Computed values

Cs2PbCl5Br (I4mm, no. 107) by PBEsol+D3 → unit cell volume 567.1 Å³, number of atoms in the cell 18
BeFe2Si (Fm-3m, no. 225) by PET-OMat-S (machine-learned potential) → unit cell volume (Z = 4) 156.5 Å³
wurtzite-stannite Cu2ZnGeS4 (Pmn2_1, no. 31) by DFT (PBEsol) → unit cell volume 292.8 Å³, number of atoms in the cell 16, volume per atom 18.30 Å³
Ru2AlGa (P4/mmm) by r2SCAN+rVV10 → unit cell volume 53.15 Å³, number of formula units Z 1
Co3Pd2 (C2/m, no. 12) by MEAM (force field) → unit cell volume 126.3 Å³, number of atoms in the cell 10
NaCrF3 (C2/c, no. 15) by r2SCAN+rVV10 → unit cell volume (Z = 4) 256.2 Å³
ZrIrBi (F-43m, no. 216) by r2SCAN meta-GGA → unit cell volume 267.5 Å³, number of formula units Z 4
TlGaF4 (C2/c) by HSE06 hybrid DFT → unit cell volume 364.1 Å³, number of atoms in the cell 24, volume per atom 15.17 Å³